When IrGe₄ (P3₁21) is calculated with r2SCAN, the unit cell volume is 262.7 Å³, the number of formula units Z is 3 and the volume per atom is 17.51 Å³.
When CaMg2 (P63/mmc) is calculated with BEEF-vdW, the unit cell volume (Z = 4) is 343.3 Å³.
When YScInN₃ (P3m1) is calculated with PBEsol, the unit cell volume is 75.98 Å³ and the number of formula units Z is 1.
When Mn₅Sb₄ (P6̄m2) is calculated with r2SCAN, the unit cell volume (9 atoms) is 186.1 Å³.
When CsRbAuP (Ama2) is calculated with BLYP, the unit cell volume is 586.4 Å³ and the number of formula units Z is 4.
We ran r2SCAN on FeIr₃ (Imm2) and found that its unit cell volume is 110.6 Å³, its number of atoms in the cell is 8 and its volume per atom is 13.82 Å³.
We ran MACE-MPA-0 (machine-learned potential) on BaVNiP₂ (I4̄m2) and found that its unit cell volume is 196.3 Å³ and its number of atoms in the cell is 10.
We ran MS-B86bl on HfTi2N2 (Immm) and found that its unit cell volume (10 atoms) is 123.5 Å³ and its volume per atom is 12.35 Å³.
We ran r²SCAN+rVV10 on Cs₃Tm₃NpS₈ (R3̄m) and found that its unit cell volume (hexagonal axes, Z = 3) is 1329 Å³.
We ran PET-OMat-S+D3(BJ) (machine-learned potential) on ZrSi₅N₈ (I4̄) and found that its unit cell volume is 295.0 Å³, its number of formula units Z is 2 and its volume per atom is 10.54 Å³.
We ran PBE+D3(BJ) on BiI₃ (bismuth(III) iodide) (C2/m) and found that its unit cell volume (16 atoms) is 681.4 Å³ and its volume per atom is 42.58 Å³.
When Co₄N (tetracobalt nitride) (Pm3̄m) is calculated with PBEsol, the unit cell volume (5 atoms) is 49.40 Å³.
We ran r2SCAN on CsMnFeN₂ (I4̄m2) and found that its unit cell volume (Z = 2) is 163.5 Å³.
We ran r²SCAN+rVV10 on K₅Bi₂As₂ (C2/m) and found that its unit cell volume (18 atoms) is 658.8 Å³.
We ran PBEsol on Nb₆TeSe (Pm3̄) and found that its unit cell volume (8 atoms) is 137.6 Å³.
We ran EAM (force field) on Mo (molybdenum) (Im3̄m) and found that its unit cell volume is 31.26 Å³ and its number of atoms in the cell is 2.
When GaAl3N3Sb (P3m1) is calculated with rVV10, the unit cell volume is 120.0 Å³ and the number of atoms in the cell is 8.
When Zn₂InPN₄ (Pmn2₁) is calculated with PET-OMat-S (machine-learned potential), the unit cell volume is 190.0 Å³, the number of atoms in the cell is 16 and the volume per atom is 11.88 Å³.
When Ta2HfW5 (Pmm2) is calculated with MS-B86bl, the unit cell volume is 136.0 Å³ and the number of formula units Z is 1.
When CaNi3Al2 (P6/mmm) is calculated with PBEsol, the unit cell volume (Z = 1) is 88.40 Å³ and the volume per atom is 14.73 Å³.
When Y₂Si₃ (P1̄) is calculated with r2SCAN, the unit cell volume (Z = 4) is 409.2 Å³ and the volume per atom is 20.46 Å³.
We ran r²SCAN+U+rVV10 on K2NiF4-type Sr₂FeO₄ and found that its unit cell volume is 182.7 Å³ and its number of formula units Z is 2.
When TlNO₂ (thallous nitrite) (Amm2) is calculated with r²SCAN+rVV10, the unit cell volume is 129.1 Å³ and the number of formula units Z is 2.
When SrSnTeSe (Pmm2) is calculated with r²SCAN+rVV10, the unit cell volume is 132.0 Å³, the number of formula units Z is 1 and the volume per atom is 33.01 Å³.
We ran PBEsol on normal spinel magnesium orthostannate and found that its unit cell volume is 632.1 Å³ and its number of formula units Z is 8.
We ran r2SCAN on MgIn₂SnS₄ (I4̄2m) and found that its unit cell volume is 402.0 Å³, its number of formula units Z is 2 and its volume per atom is 25.13 Å³.
When TiGe2 (Cmcm) is calculated with r2SCAN, the unit cell volume is 192.8 Å³, the number of atoms in the cell is 12 and the volume per atom is 16.07 Å³.
We ran EAM (force field) on Fe₂Pd₃ (I4/mmm) (remark: doubtful: it relaxed to a cell whose proportions differ from the given one's by over 8%) and found that its unit cell volume (Z = 2) is 134.7 Å³ and its volume per atom is 13.47 Å³.
We ran r2SCAN on Ti4MoPd3 (P4/mmm) and found that its unit cell volume (Z = 1) is 125.9 Å³ and its volume per atom is 15.74 Å³.
We ran optB88-vdW on Cs₂KAlCl₆ (Fm3̄m) and found that its unit cell volume is 1186 Å³, its number of atoms in the cell is 40 and its volume per atom is 29.64 Å³.
When Sc₆ZrN₇ (R3̄m) is calculated with r2SCAN, the unit cell volume (hexagonal axes, Z = 3) is 481.7 Å³.
We ran SG4 on Sc₂SnN (P6₃/mmc) and found that its unit cell volume (Z = 2) is 132.5 Å³.